{"compound": "Ti2Ta5", "space_group": "I4/mmm", "method": "r2SCAN meta-GGA", "unit-cell volume (14 atoms) [Å³]": 250.9}
{"compound": "BaAuAs", "space_group": "Cmcm", "method": "DFT (PBEsol)", "volume of the conventional unit cell [Å³]": 322.1, "number of atoms in the cell": 12}
{"compound": "Mg5Se4Te", "space_group": "R3m", "method": "r2SCAN+rVV10", "unit-cell volume (hexagonal axes, 30 atoms) [Å³]": 822.2}
{"compound": "CuSnAlAs2", "space_group": "Pmmm", "method": "SevenNet-l3i5 (machine-learned potential)", "unit cell volume [Å³]": 119.9, "number of formula units Z": 1, "volume per atom [Å³]": 23.98}